Computed values

formula & space group & system & functional & remark & result \\
\hline
calcium manganese oxide Ca$_{2}$Mn$_{3}$O$_{8}$ & C2/m & (31-1) surface & r2SCAN+U+rVV10 & about 3.4 eV less on a face of like energy & surface electron affinity χ from a semilocal functional 4.41 eV; surface IE (semilocal DFT) 6.45 eV \\
BiKPo$_{2}$ & R-3m & - & r2SCAN+rVV10 & - & ΔE$_{hull}$ 0.0 meV atom⁻¹; energy of cohesion 2.65 eV atom⁻¹; mass per unit volume 7.10 g/cm³; formation energy per atom including spin-orbit coupling -0.460 eV atom⁻¹ \\
CaScPd intermetallic & P4/nmm & - & r2SCAN & - & EFG tensor eigenvalue V$_{zz}$ for Ca -1.02 ×10²¹ V/m²; electric field gradient asymmetry η at the calcium nucleus 0.00; modulus of the calcium nuclear quadrupole coupling e²Qq/h 1.01 MHz; highest nuclear quadrupole resonance frequency of calcium 0.216 MHz; EFG tensor eigenvalue V$_{zz}$ for Sc 1.02 ×10²¹ V/m²; electric field gradient asymmetry η at the scandium nucleus 0.00 \\
LaIrAl4 & Pmma & - & r2SCAN & - & incompressibility 100 GPa \\